Calculated properties

r²SCAN run on Rb2Ir3NbO12 [C2] finished: Vzz(Rb) = 0.64 ×10²¹ V/m², EFG asymmetry (Rb) = 0.23, unsigned quadrupole coupling constant (QCC) of Rb = 2.08 MHz, highest Rb NQR frequency = 1.05 MHz, Vzz(Nb) = -4.12 ×10²¹ V/m², EFG asymmetry (Nb) = 0.44
r²SCAN run on Sc4NBrCl4 [C2/m] finished: Vzz(N) = -1.52 ×10²¹ V/m², unsigned quadrupole coupling constant (QCC) of N = 0.750 MHz, highest N NQR frequency = 0.581 MHz, Vzz(Br) = -19.6 ×10²¹ V/m², EFG asymmetry (Br) = 0.98
r²SCAN run on ThCrS3 [Pnma, No. 62] finished: Vzz(Cr) = -1.63 ×10²¹ V/m², EFG asymmetry (Cr) = 0.51, unsigned quadrupole coupling constant (QCC) of Cr = 5.93 MHz, highest Cr NQR frequency = 3.09 MHz, Vzz(Th) = -22.0 ×10²¹ V/m², EFG asymmetry (Th) = 0.52
r²SCAN run on Ir5Fe [Cmmm, No. 65] finished: Vzz(Fe) = 0.27 ×10²¹ V/m²